DFT results

Q: What does LDA give for Al₂B₃N₅ (I4̄m2, tetragonal) (at 2 GPa)?
A: The volume is 7.3 Å³ per atom.

Task: estimate the r2SCAN result for tin-119 Mössbauer spectra of SrRh₂GaSn (P4/nmm, tetragonal).
Answer: isomer shift against CaSnO3 or SnO2 (Sn) 1.71 mm/s, quadrupole splitting (Sn) 0.44 mm/s, field gradient Vzz (Sn) -5.33 ×10²¹ V/m² and field gradient's asymmetry (Sn) 0.00

Q: What does r2SCAN give for Ca2ZnIn (Fm-3m)?
A: The nearest neighbours (Ca–In) is 3.25 Å and the nearest neighbours (Ca–Zn) is 3.25 Å.

Q: What does r2SCAN give for HfTaNiSi₂ (C2/m, monoclinic)?
A: The colour CIELAB (L*) is 75, the colour CIELAB (a*) is 1, the colour CIELAB (b*) is 2 and the colour CIELAB (C*) is 2.

Q: What does TASK give for V₂Se₅ (P2₁/m, monoclinic)?
A: The density of states within about 0.4 eV of the Fermi level is 0.360 states/eV per atom, the spin polarisation near the Fermi level is 47.20 % and the largest spin moment on one atom is 1.777 μB.

Task: estimate the r2SCAN+rVV10 result for cubic Mg₃NF₃(100) on an anti-K2NiF4-type Ca₄Bi₂O(001) substrate.
Answer: work of separation 0.612 J/m², shortest distance across 2.40 Å and interface dipole -1.48 eV

Task: estimate the r2SCAN+rVV10 with HSE06 band edges result for face-centered cubic palladium(100)/zircon-type zirconium silicate (110) (remark: this method failed a lab check: a barrier's change between two metals on one substrate).
Answer: electron barrier 2.38 eV and hole barrier 4.10 eV

Task: estimate the LDA result for HfTi₂Si₂ (P4/mbm, tetragonal).
Answer: calculated band gap 0.00 eV